DFT (r2SCAN) predicts that defect chalcopyrite ZnGa2Se4 (I-4) has a cell volume V of 338.9 Å³ and a number of formula units Z of 2.
DFT (PBEsol) gives CaMg2AsP (#65) a cell volume V (Z = 4) of 435.3 Å³.
DFT (PBEsol) predicts that the strontium mercury arsenide Sr2HgAs2 (#36) has a cell volume V of 557.6 Å³, a number of formula units Z of 4 and a volume per atom of 27.88 Å³.
r2SCAN+rVV10 predicts that Cr2SiOSe4 (R3m) has a cell volume V (hexagonal axes, Z = 30) of 5028 Å³.
SevenNet-l3i5 (machine-learned potential) predicts that C3Si3N8 (#6) has a cell volume V of 117.9 Å³, a number of atoms in the cell of 14 and a volume per atom of 8.418 Å³.
r2SCAN+rVV10 predicts that the rubidium calcium copper chloride RbCaCuCl4 (#11) has a cell volume V of 354.1 Å³ and a number of formula units Z of 2.
DFT (r2SCAN) predicts that ordered SnS1.5Se0.5 (#46) has a cell volume V of 589.2 Å³ and a number of atoms in the cell of 24.
DFT (r2SCAN) predicts that silver niobate (#148) has a cell volume V (hexagonal axes) of 405.0 Å³, a number of formula units Z of 6 and a volume per atom of 13.50 Å³.
DFT (PBEsol) predicts that Li2PbSb2O7 (I4/mmm) has a cell volume V of 287.2 Å³, a number of formula units Z of 2 and a volume per atom of 11.97 Å³.
r2SCAN+rVV10 predicts that Au2SbI (I41/amd) has a cell volume V (Z = 16) of 1866 Å³.
vdW-DF-cx predicts that the indium molybdenum sulfide In2MoS2 (#194) has a cell volume V of 214.6 Å³ and a number of formula units Z of 2.
DFT-LDA predicts that D022 titanium trialuminide has a cell volume V of 120.0 Å³ and a number of atoms in the cell of 8.
rev-vdW-DF2 gives EuIr2Si2 (I4/mmm) a cell volume V (Z = 2) of 170.3 Å³.
SevenNet-l3i5 (machine-learned potential) predicts that SrCaLa4O8 (Amm2) has a cell volume V of 482.0 Å³ and a number of formula units Z of 2.
DFT (r2SCAN) gives the sodium calcium lanthanum antimonide NaCaLaSb2 (#11) a cell volume V (Z = 2) of 341.9 Å³.
r2SCAN+rVV10 predicts that C14H24Pb2 (#12) has a cell volume V (Z = 2) of 861.2 Å³.